We ran DFT (r2SCAN) on diffusion of the Al_Si-V_Si complex in 4H-SiC in No. 186 (1- charge state, unpaired electrons: 2) and found that its E_m in the (0 0 1) plane is 4.77 eV, its highest solute-jump saddle-point energy E_sp is 3.68 eV and its upper limit of the migration energy for three-dimensional diffusion is 5.17 eV. We ran DFT (r2SCAN) on Al2CuPt4Y in No. 166 and found that its unscreened Drude plasma energy is 4.90 eV, its lowest principal unscreened plasma frequency is 3.20 eV, its energy of the lowest plasmon mode is 17.35 eV, its plasmonic quality factor −ε_1/ε_2 at 633 nm is 0.44, its solar absorptance at zero transmittance is 35 % and its luminous transmittance T_lum for a 10 nm thin film is 25 %. We ran DFT (r2SCAN) on post-perovskite IrCaO3 and found that its G-modulus is 83 GPa and its Young's modulus E is 215 GPa. We ran DFT (r2SCAN) on Pa2CaSr3N6 in No. 12 and found that its energy above the hull (EAH) is 29 meV atom⁻¹, its cohesive energy of the solid is 5.59 eV atom⁻¹, its D_calc is 6.99 g/cc and its E_form (SOC) is -1.528 eV atom⁻¹. We ran MGGAC on Mn2PtPdNi2 in P4/mmm (at 4 GPa) and found that its DOS within ~0.2 eV of E_F is 0.491 states/eV per atom, its spin polarization near the Fermi level is -39.00 % and its largest single-site spin moment (m_max) is 3.891 Bohr magnetons. We ran DFT (PBEsol) on the Ga3ZnCa(100) surface in No. 119 (4.2 Å thick film) (remark: doubtful) and found that its DOS within ~0.2 eV of E_F is 0.425 states/eV per atom. We ran r²SCAN+rVV10 on CuRb2Br3 in No. 62 and found that its G-modulus is 9.7 GPa, its Young's modulus E is 25.2 GPa, its Poisson's ratio ν is 0.29, its D_calc is 4.14 g/cc, its bulk modulus −V(∂P/∂V) is 19.9 GPa and its Ranganathan–Ostoja-Starzewski anisotropy index is 0.29. When C2H6Hg2O6S2 in No. 15 (under 1.5 GPa) is calculated with rVV10 (remark: without LO-TO splitting), the highest optical phonon frequency at Γ is 3100 cm-1. We ran DFT (r2SCAN) on BiIn4Au3Ba2 in No. 115 and found that its CIE L* is 80, its a* (CIELAB colour) is 1, its CIE 1976 b* coordinate is 2 and its C*_ab is 2. When MoGeO2 in No. 12 ((010)-plane biaxial strain: -2%) is calculated with DFT (PBEsol) (remark: without LO-TO splitting), the highest optical phonon frequency at Γ is 612 cm-1. When Zr2VMo2 in R-3m is calculated with DFT (r2SCAN), the volume per atom is 17.5 A^3/atom. When TiO2-Al2O3 glass (25 mol% Al2O3, balance TiO2) is calculated with r²SCAN+rVV10 (remark: a learned potential made the glass), the constant-volume specific heat (harmonic approximation, 100 K) is 0.229 kJ/(kg K), the constant-volume specific heat (harmonic approximation, 150 K) is 0.388 kJ/(kg K), the constant-volume specific heat (harmonic approximation, 200 K) is 0.522 kJ/(kg K), the constant-volume specific heat (harmonic approximation, 250 K) is 0.627 kJ/(kg K), the constant-volume specific heat (harmonic approximation, 300 K) is 0.708 kJ/(kg K) and the constant-volume specific heat (harmonic approximation, 400 K) is 0.815 kJ/(kg K). When Y4As3 in No. 166 is calculated with r²SCAN+rVV10, the volume per atom is 26.5 A^3/atom. We ran DFT (r2SCAN) on LaY3(BO3)4 in R32 (remark: has imaginary modes; without LO-TO splitting) and found that its highest optical phonon frequency at Γ is 1276 cm-1. We ran hybrid DFT (HSE06) on O on the P site in Ca3Si8P14 in No. 14 (4e (0.41, 0.1, 0.29)) and found that its (+1/-1) transition level above the valence band is 0.52 eV and its (+1/-1) transition level below the conduction band is 1.00 eV. When electrons in the conduction band of AuCoSe2 in No. 166 is calculated with HSE06 + SOC, the largest ratio of power factor to scattering time at room temperature is 19 ×10¹⁰ W/(m K² s), the largest ratio of power factor to scattering time at 600 K is 65 ×10¹⁰ W/(m K² s) and the largest ratio of power factor to scattering time at 900 K is 120 ×10¹⁰ W/(m K² s). When As on the S site (site 2 of 4) in Ga5In3Se4S4 in No. 1 (substituted fraction x = 1/8) is calculated with rVV10, the lattice parameter a is 3.886 Å, the unit-cell edge length b is 6.754 Å, the length of lattice vector c is 16.25 Å, the doped-site bond distance d_avg, averaged over the 3 nearest neighbours is 2.520 Å and the relative change in mean atomic volume is 0.004 %. We ran DFT (r2SCAN) on Ir2RhTa3 in No. 123 and found that its plasma frequency ω_p is 7.14 eV, its root-mean-square Fermi velocity is 6.63 ×10⁵ m/s, its figure of merit ρ_0λ is 6.70 ×10⁻¹⁶ Ω m², its ω_p,min is 6.73 eV, its max. plasma freq. is 7.34 eV and its electrical resistivity times electron mean free path (ρ·λ) for transport along the best axis is 6.16 ×10⁻¹⁶ Ω m². When In3Pd4Sc in No. 139 is calculated with DFT (r2SCAN) (remark: metallic, and in good metals electrons carry most of the heat), the B/G ratio is 3.21, the speed of sound (longitudinal) is 4.40 km s⁻¹, the transverse speed of sound is 2.06 km s⁻¹, the Debye sound velocity v_D is 2.32 km s⁻¹, the characteristic Debye temperature Θ is 267 K and the minimum lattice thermal conductivity κ_min is 0.71 W/(m K). When Ti2IBrCl2 in No. 31 is calculated with r²SCAN+U+rVV10, the calculated minimum direct energy gap is 2.18 eV and the calculated band gap with SOC is 2.07 eV. We ran DFT (r2SCAN) on PbPd5Si in No. 123 and found that its N(E_F) with SOC is 0.15 per eV per atom. When HfTi2GeO8 in P2/m is calculated with DFT (r2SCAN), the calculated direct gap E_g,dir is 2.155 eV. When ZnSr2Mg in No. 225 (at the lattice parameters of MgLa2Zn) is calculated with optB86b-vdW, the DOS within ~0.2 eV of E_F is 0.626 states/eV per atom and the Fermi velocity averaged over the Fermi surface is 4.678 10⁵ m/s. When ScYSrTe4 in No. 10 is calculated with PET-OMAD-S (machine-learned potential), the volume per atom is 34.5 A^3/atom. We ran DFT (r2SCAN) on Pt2NiGe in Fmmm and found that its E_f is -0.32 eV atom⁻¹. When C4H4GaI3N2 in No. 2 ((010)-plane biaxial strain: -1.2%) is calculated with rVV10 (remark: doubtful), the hole effective mass (harmonic mean over directions) is 1.570 m_0. When Fe6O7F5 in No. 5 is calculated with r²SCAN+U, the average QTAIM charge of Fe is 1.99 e, the average QTAIM charge of O is -1.15 e and the average QTAIM charge of F is -0.78 e. We ran hybrid DFT (HSE06) on Bi2Au3KRb2 in No. 166 and found that its calculated minimum direct energy gap is 1.65 eV, its calculated band gap with SOC is 1.16 eV and its calculated minimum vertical band gap in the presence of SOC is 1.29 eV. When WNbCe2N6 in No. 14 is calculated with DFT (r2SCAN), the E_f is -1.32 eV atom⁻¹. We ran PET-OMat-S (machine-learned potential) on CdBeSe2 in No. 8 (remark: without LO-TO splitting) and found that its highest optical phonon frequency at Γ is 484 cm-1. When CoTmGe2 in No. 63 is calculated with DFT (r2SCAN), the average interband dielectric loss factor ε″ over the 800–2500 nm band is 23. When PdCo2Nb2 in No. 127 is calculated with DFT (r2SCAN), the Nb 4d projected DOS at the Fermi level (states/eV per Nb atom) is 0.59, the Co 3d projected DOS at the Fermi level (states/eV per Co atom) is 0.48 and the Pd 4d projected DOS at the Fermi level (states/eV per Pd atom) is 0.24.